{"formula": "SrCaO2", "sg": "P4/mmm", "xc": "PET-OMAD-S (machine-learned potential)", "unit-cell volume [Å³]": 61.19, "number of formula units Z": 1}
{"formula": "trigonal In5AlP3Sb3", "sg": "P3m1", "xc": "AM05", "unit cell volume (Z = 1) [Å³]": 348.9}
{"formula": "CdF2", "sg": "P42/mnm", "xc": "r²SCAN", "volume of the conventional unit cell (Z = 2) [Å³]": 92.47, "volume per atom [Å³]": 15.41}
{"formula": "monoclinic Mo4N3", "sg": "C2/m", "xc": "PBEsol", "conventional cell volume (14 atoms) [Å³]": 148.8}
{"formula": "orthorhombic Zn3CrS4", "sg": "I222", "xc": "r2SCAN+rVV10", "conventional cell volume [Å³]": 313.6, "number of formula units Z": 2}
{"formula": "orthorhombic ScCN2F", "sg": "Cmcm", "xc": "PBEsol", "cell volume V [Å³]": 207.0, "number of atoms in the cell": 20}
{"formula": "Pb4SSe3", "sg": "R-3m", "xc": "r²SCAN", "cell volume (hexagonal axes, 24 atoms) [Å³]": 689.6}
{"formula": "Zr2TcIn", "sg": "Fm-3m", "xc": "r²SCAN", "volume of the unit cell [Å³]": 317.3, "number of atoms in the cell": 16}
{"formula": "orthorhombic BaCaCu", "sg": "Cmcm", "xc": "r2SCAN+rVV10", "unit cell volume [Å³]": 430.4, "number of formula units Z": 4, "volume per atom [Å³]": 35.87}
{"formula": "rhombohedral NaAgIn2Se2S2", "sg": "R-3m", "xc": "r²SCAN", "conventional cell volume (hexagonal axes, Z = 3) [Å³]": 526.3}
{"formula": "rhombohedral Na3Sn2ClF6", "sg": "R-3c", "xc": "revPBE", "unit cell volume (hexagonal axes, 72 atoms) [Å³]": 1458}
{"formula": "hexagonal Zn2SeS", "sg": "P63mc", "xc": "MS2", "volume of the conventional unit cell [Å³]": 168.3, "number of formula units Z": 2}
{"formula": "trigonal PdRh2TiTe6", "sg": "P-31c", "xc": "r²SCAN", "unit-cell volume [Å³]": 489.6, "number of atoms in the cell": 20}
{"formula": "rhombohedral SrGe2Br6", "sg": "R3", "xc": "vdW-DF-cx", "conventional cell volume (hexagonal axes) [Å³]": 884.0, "number of formula units Z": 3, "volume per atom [Å³]": 32.74}
{"formula": "MgSiAs2", "sg": "P3m1", "xc": "PBE", "unit cell volume (4 atoms) [Å³]": 99.12, "volume per atom [Å³]": 24.78}
{"formula": "ScTaNi4Ga2", "sg": "P-6m2", "xc": "PBEsol", "conventional cell volume (8 atoms) [Å³]": 108.7}